First-principles data

CuPd4Sb3Sr2 (space group P-4m2, tetragonal) | r²SCAN | average QTAIM charge of Sr 1.43 e | average QTAIM charge of Pd -0.66 e | average QTAIM charge of Cu 0.03 e | average QTAIM charge of Sb -0.08 e